Simulation summary

According to PET-OMAD-S+D3(BJ) (machine-learned potential), BiSbSe2Te [P2_1/m, monoclinic] (at a pressure of 3 GPa) has a lowest zone-center optical phonon frequency (negative if imaginary) of 41.74 cm-1.

Measurements on Cu3Zn(OH)6Cl2 (herbertsmithite, R-3m) find a Curie-Weiss temperature of -300 K. At the r2SCAN+U+rVV10 level, kapellasite (Cu3Zn(OH)6Cl2) shows a TMF of 16 K, a Weiss constant θ of 16 K and a total magnon bandwidth W_mag of 16 meV.

According to HSE, monoclinic potassium hexachlorotellurate(IV) has a calculated bandgap energy of 3.43 eV.

At the r2SCAN+rVV10 level, K4NaCuO2Se [P4/mmm, tetragonal] shows an E(VB) − E(VB−1) of 0.00 eV.

According to HSE, Sb_Si in ThSiSe [I4/mmm, tetragonal] (site fraction 1/10) has a N(E) within ~0.4 eV of EF of 0.161 states/eV per atom.

According to rMS-RPBEl, LaCoNiAs2 [I-4m2] (-2% uniaxial strain along [001]) (remark: doubtful: it relaxed to a cell whose proportions differ from the given one's by over 8%) has a net spin moment of 0.34 μB/atom.

According to r²SCAN, BaEuCu2Te2F2 [P4mm, tetragonal] has a hull distance of 42 meV atom⁻¹, an E_coh of 4.38 eV atom⁻¹, a crystallographic density Dx of 6.82 g/cm^3 and a DFT+SOC formation energy of -2.082 eV atom⁻¹.

At the HSE06 + spin-orbit coupling level, holes in SnS [Cmc21] shows a maximum S²σ/τ at room temperature for abs(S) ≥ 100 μV/K of 6.0 ×10¹⁰ W/(m K² s) and a maximum S²σ/τ at 600 K for abs(S) ≥ 100 μV/K of 32 ×10¹⁰ W/(m K² s).

According to r2SCAN+rVV10 with HSE06 band edges, v_C in C9H7NO4Zn [C2/c, monoclinic] (8f site at (0.22, 0.28, 0.77), in equilibrium with the host's decomposition products) (remark: further charges may be stable) has a defect formation energy ΔHD,q (q = +2, EF = EV) of -2.33 eV and a defect formation energy ΔHD,q (q = 0, EF = EV) of 0.80 eV.

At the B1WC level, HfTi3Si2C6 [P3m1] shows a calculated bandgap energy of 1.52 eV.

According to r2SCAN+rVV10, Pbca ZnAs(010) on Pm-3m SrTiO3(110) has a work of interfacial separation of 0.450 J m-2, a d_min (film–substrate) of 1.82 angstrom and an interfacial dipole of 0.0369 eV.

According to r²SCAN, the (10-12) facet of calcium zinc phosphide (CaZn2P2) [P-3m1, trigonal] (terminated by a half layer of Ca, with Zn beneath) has a surface energy σ of 0.84 J m-2.

At the SOGGA11-X level, potassium thallium bromide (KTlBr2) [R-3m, rhombohedral] shows an average volume per atom of 37.8 Å³/atom.

According to r2SCAN-L, TaMnNi2 intermetallic [I4/mmm, tetragonal] has a ΔHf of -0.22 eV atom⁻¹.

At the r2SCAN with HSE06 band edges level, Sn vacancy in Be2SnGeP4 [I-4] shows a no-phonon line energy for electron trapping by the defect in charge state +1 of 1.14 eV, an E_rel (e⁻ capture at q = +1) of 0.41 eV, a peak photon energy emitted if electron capture by the +1 charge state is radiative of 0.73 eV and a photoluminescence linewidth at room temperature for recombination of a conduction-band electron with the defect in charge state +1 of 0.36 eV.

At the r2SCAN+rVV10 level, C4H8Cl2NpO3 [C2/c] shows a Cl a-axis RMS displacement at 298 K of 0.245 angstrom, a b-axis RMS displacement of Cl at 298 K of 0.137 angstrom and a root mean square atomic displacement (Cl, ∥ c, 298 K) of 0.117 angstrom.

At the WC level, calcium tungsten oxide (Ca2WO4) [I4/mmm, tetragonal] shows a N(E) within ~0.2 eV of EF of 0.353 states/eV per atom.

At the r2SCAN with HSE06 band edges level, P_i in cubic aluminum monophosphide shows a N_unpaired (q = +3) of 0.00, a N_unpaired (q = +1) of 0.00, a N_unpaired (q = 0) of 1 and a N_unpaired (q = -1) of 0.00.

According to r2SCAN+rVV10, barium tantalum oxide (Ba2TaO4) [I4/mmm, tetragonal] has a bulk modulus B of 39 GPa.

According to r²SCAN, Nb14PtSn intermetallic [Cmmm, orthorhombic] (remark: metallic, and in good metals electrons carry most of the heat) has a bulk/shear modulus ratio of 3.77, a longitudinal elastic wave velocity (vl) of 5.13 km s⁻¹, a transverse wave speed cT of 2.27 km s⁻¹, a Debye-averaged speed of sound of 2.56 km s⁻¹, a ΘD of 291 K and a minimum lattice thermal conductivity of 0.78 W/(m K).

At the r²SCAN level, uranium diarsenide (UAs2) [P4/nmm, tetragonal] shows a crystallographic density Dx of 9.80 g/cm^3.

At the HSE level, Mo on W's site next to a vacancy of S in 2H-WS2 [P63/mmc] shows an E_bind (> 0 is attractive) for p-type limit, EF = Ev of 0.00 eV, an E_bind (> 0 is attractive) for EF = Ev + Eg/2 of 0.00 eV, an E_bind (> 0 is attractive) for n-type limit, EF = Ec of 0.22 eV and an E_bind (> 0 is attractive) for neutral defects of 0.00 eV.

According to r²SCAN, rubidium iridium nitride (Rb2IrN2) [P-3m1, trigonal] has an average volume per atom of 25.4 Å³/atom.

According to r²SCAN, LaPdAl4 [Pmma] has a reflectivity (450 nm) of 61 %, a reflectivity (550 nm) of 60 %, a reflectivity (633 nm) of 58 % and a reflectivity (650 nm) of 58 %.

At the r²SCAN level, silver disilicate (Ag6Si2O7) [C2/m, monoclinic] shows an electron effective mass of 0.54 mₑ.

At the r2SCAN+rVV10 level, Ir2MoO7 [P21/c] shows a crystallographic density Dx of 8.91 g/cm^3, a decomposition energy ΔEd (compound minus competing phases) of 37 meV atom⁻¹, an E_coh of 5.51 eV atom⁻¹ and a DOS at EF of 0.37 per eV per atom.

According to r2SCAN+rVV10, RbKPb2As2 [P3m1] has an effective mass of conduction electrons within the a–b plane of 0.22 mₑ and a me* along c of 0.46 mₑ.

At the r²SCAN level, Mg6Hf2ZrIn3 intermetallic [C2/m, monoclinic] (at a pressure of 6 GPa) (remark: without LO-TO splitting) shows a highest optical phonon frequency at Γ of 322 cm-1.

Measurements on BiTeBr (P3m1) find a density of 6.65 g/cm³ (experimental density). According to r2SCAN+D4, bismuth tellurium bromide (BiTeBr) [P3m1, trigonal] has a crystallographic density Dx of 6.48 g/cm^3 and a decomposition energy ΔEd (compound minus competing phases) of -38 meV atom⁻¹.

At the r2SCAN with HSE06 band edges level, v_Be in chalcopyrite BeSnP2 (remark: further charges may be stable) shows a trap level Et − Ev (2+/+) of 0.32 eV, a trap depth Ec − Et (2+/+) of 1.33 eV, a trap level Et − Ev (+/0) of 0.68 eV, a trap depth Ec − Et (+/0) of 0.96 eV, a trap level Et − Ev (0/2-) of 0.89 eV and a trap depth Ec − Et (0/2-) of 0.75 eV.

According to r²SCAN, SnPbMg2Se2Te2 [P3m1, trigonal] has a strong-absorption onset (α = 10 μm⁻¹) of 2.311 eV, a reflectivity R(λ = 589 nm) of 31.89 %, a n(589 nm) of 3.590, an optical extinction coefficient at a wavelength of 589 nm of 0.127, a n(193 nm) of 1.622 and an optical extinction coefficient at a wavelength of 193 nm of 1.598.

According to r²SCAN, ZrAgAl2 [P4/mmm] has an average Zr Bader charge of 1.12 e, an average Ag Bader charge of -1.16 e and an average Al Bader charge of 0.02 e.